Ge$_9$As (P3m1); DFT (PBEsol); volume of the unit cell: 224.0 Å³; number of formula units Z: 1
gadolinium tantalum germanide (Gd$_3$Ta$_4$Ge$_4$) (I4/mmm); r2SCAN meta-GGA; cell volume: 452.8 Å³; number of atoms in the cell: 22
AgCu$_2$InBi$_2$ intermetallic (P$\bar{4}$m2); r2SCAN meta-GGA; unit cell volume (Z = 1): 133.5 Å³
Sc6IrCo5 (Cmmm); r2SCAN meta-GGA; unit cell volume (24 atoms): 376.9 Å³
BaMgTe2 (R-3m); HSE06 hybrid DFT; cell volume V (hexagonal axes): 408.1 Å³; number of formula units Z: 3
CuAg$_2$In$_2$ intermetallic (P$\bar{3}$m1); MACE-MPA-0 (machine-learned potential); unit cell volume: 102.9 Å³; number of formula units Z: 1
LaZn$_6$Ga$_2$ intermetallic (P4/mmm); r2SCAN meta-GGA; unit cell volume (9 atoms): 154.2 Å³; volume per atom: 17.13 Å³
A15 Nb$_3$Ir; SevenNet-l3i5 (machine-learned potential); unit cell volume (8 atoms): 139.2 Å³
B20 cobalt monosilicide; GFN1-xTB (tight binding); volume of the conventional unit cell: 91.97 Å³; number of formula units Z: 4
Sc2GaN3 (P-3m1); DFT (PBE); volume of the unit cell (6 atoms): 65.67 Å³; volume per atom: 10.95 Å³
copper niobium oxide (CuNbO$_3$) (C2/m); r2SCAN meta-GGA; unit cell volume: 550.4 Å³; number of atoms in the cell: 40
strontium zirconium titanium oxide (Sr$_2$ZrTiO$_6$) (P4/mmm); DFT-LDA; unit cell volume: 126.5 Å³; number of formula units Z: 1
elpasolite caesium silver bismuth chloride; MS-B86bl; cell volume: 1356 Å³; number of formula units Z: 4
manganese osmium silicide (MnOsSi$_4$) (P4/mmm); HSE06 hybrid DFT; unit cell volume: 81.23 Å³; number of formula units Z: 1
TaSiC$_2$ (P3m1); r2SCAN meta-GGA; cell volume V: 245.8 Å³; number of formula units Z: 5
lithium metagermanate (Li$_2$GeO$_3$) (Imm2); DFT (PBEsol); volume of the conventional unit cell: 126.1 Å³; number of formula units Z: 2; volume per atom: 10.51 Å³